{"formula": "cubic Au3 Bi4 Sm3", "sg": "#220", "case": "C incorporated on the Bi sublattice", "xc": "r2SCAN+rVV10 with HSE06 band edges", "remark": "4f levels left out", "ε(+/0) − Ev [eV]": 0.19, "Ec − ε(+/0) [eV]": 0.58, "ε(0/-) − Ev [eV]": 0.20, "Ec − ε(0/-) [eV]": 0.57}
{"formula": "monoclinic As3 Bi1 S2 Y6", "sg": "#12", "xc": "DFT (r2SCAN)", "plasma energy ħω_p [eV]": 3.87, "√⟨v_F²⟩ [×10⁵ m/s]": 7.24, "product of electrical resistivity ρ and carrier mean free path λ [×10⁻¹⁶ Ω m²]": 24.5, "plasma frequency along the direction where it is lowest [eV]": 3.75, "maximum plasma energy ħω_p [eV]": 3.93, "ρλ along the most favorable axis [×10⁻¹⁶ Ω m²]": 23.1}
{"formula": "cubic Ni4 Pt1 Zr1", "sg": "#216", "case": "gap: HSE06", "xc": "Meep, on r2SCAN", "mask ΔBF between two pitches [nm]": 10.5, "photomask dense-line image contrast [%]": 92.8}
{"formula": "monoclinic Ba2 Br1 Sn1", "sg": "#12", "xc": "r2SCAN+rVV10", "plasma energy ħω_p [eV]": 0.52, "√⟨v_F²⟩ [×10⁵ m/s]": 2.56, "product of electrical resistivity ρ and carrier mean free path λ [×10⁻¹⁶ Ω m²]": 496, "plasma frequency along the direction where it is lowest [eV]": 0.36, "maximum plasma energy ħω_p [eV]": 0.60, "ρλ along the most favorable axis [×10⁻¹⁶ Ω m²]": 358}
{"formula": "La2YRh", "sg": "Cmcm", "xc": "DFT (r2SCAN)", "plasma energy ħω_p [eV]": 2.70, "√⟨v_F²⟩ [×10⁵ m/s]": 2.98, "product of electrical resistivity ρ and carrier mean free path λ [×10⁻¹⁶ Ω m²]": 21.6, "plasma frequency along the direction where it is lowest [eV]": 2.08, "maximum plasma energy ħω_p [eV]": 3.42, "ρλ along the most favorable axis [×10⁻¹⁶ Ω m²]": 14.3}
{"formula": "TiW2Al2", "sg": "P4/mbm", "xc": "DFT (r2SCAN)", "D_calc [g/cm^3]": 10.13, "⟨dNN⟩ [angstrom]": 2.521, "a-axis length [angstrom]": 6.724, "c-axis lattice parameter [angstrom]": 3.404, "average distance from the W site to its 6 nearest neighbors [angstrom]": 2.622}
{"formula": "orthorhombic Mn1 O3 Tb1", "sg": "#62", "case": "at 600 K", "xc": "r2SCAN+U", "cubic anharmonic force as a percentage of the harmonic force at classical thermal displacements": 21, "percent 4-phonon contribution to τ⁻¹ of heat-carrying phonons": 11, "off-diagonal contribution to lattice thermal conductivity in percent": 19}
{"formula": "monoclinic Cu2 Mg3 Y2", "sg": "#12", "xc": "DFT (r2SCAN)", "remark": "metallic, and in good metals electrons carry most of the heat", "B/G": 2.70, "longitudinal elastic wave velocity (vl) [km s⁻¹]": 4.49, "vt [km s⁻¹]": 2.24, "vm [km s⁻¹]": 2.51, "Debye temperature (ΘD) [K]": 267, "theoretical minimum κL [W/(m K)]": 0.64}
{"formula": "orthorhombic Cd1 Cr1 Cs2 S4", "sg": "#70", "xc": "r2SCAN+rVV10", "magnetic moment [μB per atom]": 0.00}
{"formula": "monoclinic ordered Sn₀.₂₅Ge₀.₁₂₅Si₀.₆₂₅", "sg": "#6", "xc": "DFT (PBEsol)", "mean atomic volume [Å³/atom]": 23.7}
{"formula": "orthorhombic C1 V3 Zn1", "sg": "#63", "xc": "DFT (r2SCAN)", "magnetic moment [μB per atom]": 0.00}
{"formula": "tetragonal Ga1 Nb5 Ta2", "sg": "#139", "xc": "DFT (r2SCAN)", "plasma energy ħω_p [eV]": 4.35, "√⟨v_F²⟩ [×10⁵ m/s]": 3.30, "product of electrical resistivity ρ and carrier mean free path λ [×10⁻¹⁶ Ω m²]": 9.18, "plasma frequency along the direction where it is lowest [eV]": 3.64, "maximum plasma energy ħω_p [eV]": 4.67, "ρλ along the most favorable axis [×10⁻¹⁶ Ω m²]": 8.17}
{"formula": "MgHg3N4", "sg": "P-43m", "case": "no spin", "xc": "r2SCAN+rVV10", "mean atomic volume [Å³/atom]": 15.5}
{"formula": "tetragonal Ag1 Y2 Zn7", "sg": "#115", "xc": "DFT (r2SCAN)", "G [GPa]": 27.8, "Young modulus [GPa]": 75.3, "Poisson ratio": 0.35, "D_calc [g/cm^3]": 6.82, "B [GPa]": 85.3, "universal elastic anisotropy index": 1.2}
{"formula": "alpha-Al2O3", "sg": "R-3c", "case": "C on O's site next to interstitial Cu", "xc": "hybrid DFT (HSE06)", "remark": "the host may rearrange around C_O–Cu_i(-3); a level of C_O–Cu_i may be missing", "ε(-/3-) − Ev [eV]": 7.95, "Ec − ε(-/3-) [eV]": 0.16}
{"formula": "amorphous SiN:H (40 at.% Si, 50 at.% N and 10 at.% H, ρ = 2.869 g/cm³)", "xc": "DFT (r2SCAN)", "remark": "a learned potential made the glass", "static k value": 7.52}
{"formula": "Ca2AuGe3", "sg": "Fmmm", "xc": "DFT (r2SCAN)", "R(450 nm) [%]": 47, "R(550 nm) [%]": 45, "R(633 nm) [%]": 40, "R(650 nm) [%]": 39}
{"formula": "monoclinic Ca2 Ge1 S4", "sg": "#4", "xc": "r2SCAN with spin–orbit coupling", "VB spin splitting [meV]": 4, "valence-band linear Rashba/Dresselhaus spin-splitting coefficient [eV Å]": 0.08, "spin-orbit-induced spin splitting in the conduction band [meV]": 0.00}
{"formula": "WOCl2", "sg": "C2/m", "xc": "hybrid DFT (HSE06)", "calculated band-gap energy [eV]": 0.00}
{"formula": "triclinic C1 F6 N1 S3 Sb1", "sg": "#2", "xc": "hybrid DFT (HSE06)", "maximum absolute site-projected moment within S spheres [μ_B]": 0.19}
{"formula": "tetragonal Al2 Bi1 Sc5", "sg": "#140", "xc": "DFT (r2SCAN)", "D(EF) [per eV per atom]": 0.65}
{"formula": "rhombohedral Bi1 Ga1 Sn2", "sg": "#160", "xc": "r2SCAN+rVV10", "G [GPa]": 16.0, "Young modulus [GPa]": 43.6, "Poisson ratio": 0.36, "D_calc [g/cm^3]": 7.81, "B [GPa]": 51.3, "universal elastic anisotropy index": 1.2}
{"formula": "tetragonal Al4 Ir5 Mn1", "sg": "#123", "xc": "DFT (r2SCAN)", "D(EF) [per eV per atom]": 0.15}
{"formula": "rhombohedral As10 O12 S12", "sg": "#166", "xc": "the Bethe-Salpeter equation (on r2SCAN's bands)", "Bethe-Salpeter binding energy Eb of the first singlet exciton [eV]": 1.870, "E(first bright exciton) − E(S1) [meV]": 1475, "offset above S1 of the lowest singlet exciton that is not optically dark [meV]": 1475, "exciton singlet–triplet splitting [meV]": 1010.6}